compound	symmetry	case	functional	result
ordered Ta₀.₅Nb₀.₅Co₂	F-43m	-	r2SCAN	wavelength of the dip in reflectivity 510 nm; reflectivity at the dip 55 %
Tl₂Sc₂USe₆	C2/m	-	r²SCAN+rVV10 shifted to the HSE06 gap	refractive index in the long-wavelength limit 2.56; clamped-ion dielectric permittivity ε(∞) 6.55; refractive index at a wavelength of 589 nm 2.76; Δn(λ → ∞) 0.054; birefringence at 589 nm 0.119; direct-transition absorption onset at α = 1 × 10⁴ cm⁻¹ 2.31 eV
CaLaCu	Cmcm	-	r2SCAN	heat of formation -0.09 eV atom⁻¹
ErMn₂Si₂	I4/mmm	(104) face	r2SCAN	E_surf 1.76 J/m²
SrMn₂Sb₂	P-3m1	-	r²SCAN+rVV10	in-plane electron effective mass m*_ab 0.66 m₀; conduction-band effective mass along c 1.2 m₀
RbCrI₃	C2/c	-	r²SCAN+U+rVV10	mean-field estimate of the ordering temperature 29 K; θ_CW -29 K; magnon bandwidth 3.8 meV
BaCmSi₄N₇	P6₃mc	-	r2SCAN	hole effective mass in the ab plane 1.3 m₀
CuGa2Se3Cl	Cm	-	r²SCAN+rVV10 shifted to the HSE06 gap	calculated blueshift of the absorption onset from the bandgap 0.24 eV; direct-transition absorption onset at α = 10 × 10⁴ cm⁻¹ 3.31 eV; direct absorption coefficient at 589 nm 1.6 per μm; η_max of an ideal 0.5 μm thick solar cell (direct transitions only) 22.2 %